First-principles data

Formula & Symmetry & Functional & Total DOS at the Fermi energy calculated with SOC [per eV per atom] \\
\hline
Sn$_{2}$Ni$_{2}$Y$_{3}$ & Immm & r2SCAN meta-GGA & 0.46 \\